DFT results

According to SevenNet-l3i5 (machine-learned potential), Ni3TeO6 in R3 has a conventional cell volume (hexagonal axes) of 322.3 Å³ and a number of atoms in the cell of 30.
According to r2SCAN+D3(BJ)-ATM, ScGa2AlO6 in Cm has a unit-cell volume (20 atoms) of 214.2 Å³.
According to PBEsol, HfSn3O8 in I-42m has a cell volume (24 atoms) of 271.3 Å³.
At the HSE06 level, LiCuInAlS4 in I-4 shows a unit cell volume of 328.6 Å³ and a number of formula units Z of 2.
According to GFN1-xTB (tight binding), NbWS2Se2 in P-6m2 has a unit-cell volume (6 atoms) of 104.2 Å³.
At the r2SCAN level, Zr4Al2S in R-3m shows a cell volume V (hexagonal axes, Z = 3) of 435.8 Å³.
According to HSE12, HfNiAgAl in F-43m has a cell volume of 250.7 Å³, a number of formula units Z of 4 and a volume per atom of 15.67 Å³.
According to HSE06, Zr2IrCo in R-3m has a volume of the conventional unit cell (hexagonal axes, 12 atoms) of 208.9 Å³.